Within r2SCAN, triclinic Rb₂U₃O₁₄Se₂ [P1̄, #2] is found to have a mean Rb Bader volume of 27.1 Å^3, a mean U Bader volume of 14.4 Å^3, a mean Se Bader volume of 18.5 Å^3 and a mean O Bader volume of 16.6 Å^3. SeO2 [P212121] was studied in rev-vdW-DF2, where its calculated lowest direct band-gap energy E_dir equals 3.268 eV. amorphous Fe72Nb11Si9B8 was studied in r2SCAN (remark: a learned potential made the glass), where its specific heat capacity in the harmonic approximation at 500 K equals 0.447 J g⁻¹ K⁻¹ and its specific heat capacity in the harmonic approximation at 600 K equals 0.453 J g⁻¹ K⁻¹. monoclinic MoRb₂O₄ was studied in r2SCAN, where its vibrational free energy at 50 K equals 54 meV/atom, its vibrational free energy at 100 K equals 49 meV/atom, its vibrational free energy at 200 K equals 30 meV/atom, its vibrational free energy at 298 K equals 1 meV/atom, its vibrational free energy at 600 K equals -123 meV/atom and its vibrational free energy at 1000 K equals -344 meV/atom. orthorhombic PtNiMgO₄ [Imma, #74] was studied in r2SCAN+U, where its mean atomic volume equals 11.1 Å3/atom. Within r2SCAN + spin-orbit coupling, electrons in NaGaCr2O8 [C2/m] is found to have a S (300 K, doping 1e+18 cm⁻³) of -684 uV/K, a S (300 K, doping 1e+19 cm⁻³) of -486 uV/K, a S (300 K, doping 1e+20 cm⁻³) of -290 uV/K and a S (300 K, doping 1e+21 cm⁻³) of -117 uV/K. Within r2SCAN+SOC, a (100)-oriented tetragonal PtPdGe surface [I4̄m2, #119] (4.0 Å thick film) is found to have a calculated E_gap of 0.00 eV. Within r2SCAN+U, CrVW2O8 [Cmmm] is found to have a magnetic moment per atom of 0.58 Bohr magnetons per atom.